DFT results

V4W4Cr in I4/mmm, #139; r2SCAN meta-GGA; energy above hull: 52 meV/atom; cohesive energy: 6.03 eV/atom; states at Fermi level: 0.79 per eV per atom; unenhanced Sommerfeld coefficient: 16.83 mJ/(mol K²); density: 12.9 g/cm³; formation energy with spin-orbit coupling: -0.013 eV/atom
Ca4Pt3Ge in Pmm2, #25; r2SCAN meta-GGA; energy above hull: 74 meV/atom; cohesive energy: 4.56 eV/atom; states at Fermi level: 0.47 per eV per atom; unenhanced Sommerfeld coefficient: 8.88 mJ/(mol K²); density: 7.12 g/cm³; formation energy with spin-orbit coupling: -0.863 eV/atom